Calculated properties

When monoclinic Ga₃Am(BO₃)₄ (space group C2) is calculated with r2SCAN, the effective electron mass at 7° to the a direction is 16 m_0, the me* at 7° from the ab-plane normal is 37 m_0 and the electron effective mass along the b axis is 40 m_0.
We ran strained cells' levels (r²SCAN, without spin-orbit coupling) on rhombohedral Tl₃Ni₄InO₁₄ (space group R-3m) (temperature: 900, bands: hse06, carriers: electrons, doping: 19) and found that its deformation potential constant E1 for electrons is 3.1 eV.
When cubic Ba₂ScSbO₆ (space group Fm-3m) is calculated with r²SCAN with spin–orbit coupling, the SO split-off energy is 0.018 eV, the spin splitting of the valence band is 0.00 meV, the k-linear spin-splitting coefficient of the valence band is 0.00 eV Å, the spin splitting ΔCB is 0.00 meV and the conduction-band spin-splitting coefficient α is 0.00 eV Å.
We ran PBEsol on rhombohedral Rb₂SnSe₂O₈ (space group R-3m) and found that its harmonic average of the effective mass of holes over crystal directions is 2.360 m_0, its Voigt–Reuss–Hill shear modulus is 18.73 GPa, its Young's modulus (Voigt–Reuss–Hill average) is 48.66 GPa, its elastic tensor component C11 is 65.82 GPa and its elastic tensor component C12 is 31.56 GPa.
We ran r²SCAN+rVV10 with HSE06 band edges on the D88 pentatitanium trisilicide (10-11)/rhombohedral NaInSe₂(01-12) interface (remark: this method failed a lab check: a barrier's change between two metals on one substrate) and found that its n-type SBH is 0.18 eV and its p-type SBH is 1.60 eV.
We ran r2SCAN on AgCu9 (space group C2/m) and found that its DOS within ~0.2 eV of EF is 0.287 states/eV per atom.
When a trigonal SrMg₂Bi₂(10-11)/tetragonal Zr₃GeO₈(103) heterostructure is calculated with r²SCAN+rVV10 with HSE06 band edges, the barrier height for holes going from the film to the substrate is 4.04 eV and the barrier height for electrons going from the substrate to the film is -1.11 eV.
When Sb at the Te position in tetragonal MgCd₄Te₅ (space group I-4m2) is calculated with r²SCAN+rVV10, against HSE06's band edges, the acceptor energy level EA measured from the top of the valence band is 0.54 eV and the deepest defect transition level, from the nearer of the VBM and CBM is 0.54 eV.